Crystal & Symmetry & System & Method & Computed band gap [eV] & measured \\
\hline
InP (indium phosphide) & - & at 1 GPa & B3LYP & 1.84 & InP (cubic (-43m), F-43m) at ambient pressure: band gap 1.35 eV \\
MoNiB & Pnma & - & DFT-r2SCAN & 0.00 & - \\
Fe$_4$Co$_3$Ga & Im$\bar{3}$m & - & DFT-r2SCAN & 0.00 & - \\
CsPaCl$_6$ & P$\bar{3}$1c & - & DFT-HSE06 & 4.26 & - \\
fcc Ca & Fm-3m & at 1.5 GPa & r²SCAN+D3(BJ) & 0.00 & Ca (fcc, Fm-3m) at ambient pressure: band gap 0 eV (a metal, no gap) \\
Pb2SnS2Se & P-3m1 & - & DFT-PBEsol & 0.00 & - \\
K$_2$Zn$_3$SiAs$_4$ & C222 & - & DFT-HSE06 & 0.97 & - \\
YPdZn$_2$ & Cmcm & - & DFT-r2SCAN & 0.00 & - \\
K$_4$MgI$_6$ & Im$\bar{3}$m & - & DD-r²SCANH with spin-orbit coupling & 5.80 & - \\
Na$_2$Be(N$_3$)N & Aea2 & - & DFT-r2SCAN & 1.55 & - \\
SrCd2Si2 & I4/mmm & - & DFT-r2SCAN & 0.00 & - \\
CaO (calcium oxide) & - & uniaxial strain ∥ [001]: +3%, transverse dimensions constant & DFT-PBE & 3.59 & unstrained CaO (Fm-3m): band gap 7.03 eV \\
L12 ScPt3 & Pm-3m & - & rSCAN & 0.00 & - \\
wurtzite SiGe & P6$_3$mc & -2.4% biaxial strain parallel to (0001), zero out-of-plane strain & DFT-r2SCAN & 0.57 & Si0.5Ge0.5 (alloy, amorphous): optical gap 1.43 eV (film, hydrogenated a-Si,Ge:H, about 50 at.% Ge, magnetron sputtered, Tauc plot) \\
Si$_2$O$_3$Te & Ima2 & - & DFT-HSE06 & 4.24 & - \\
HfMoWC$_2$ & R3m & - & DFT-r2SCAN & 0.00 & - \\
NiCrO$_4$ (nickel chromate) & P2/c & - & DFT-HSE06 & 1.10 & - \\
In$_2$BAs$_3$(11$\bar{2}$0) slab & P3m1 & 6.1 Å thick & PBE+D3(BJ) & 0.29 & - \\
ZnO (zinc oxide) & - & (0001) biaxial strain, ε = +1.2% & WC & 0.72 & unstrained ZnO (P63mc): band gap 3.2 eV (300 K) \\
VCr2B2C & Cmmm & no spin & DFT-r2SCAN & 0.00 & - \\
CaHF (calcium hydride fluoride) & F$\bar{4}$3m & - & DFT-HSE06 & 6.20 & - \\
SrAl$_2$HfO$_6$ & P4/mmm & at 5 GPa & revTPSS & 2.17 & - \\
LiF & Fm-3m & +2% biaxial strain in the (111) plane & GW (G0W0@LDA) & 13.65 & unstrained LiF (NaCl structure, Fm-3m): band gap 13.6 eV \\
TiSi3C4 & P3m1 & - & HSEsol & 1.67 & - \\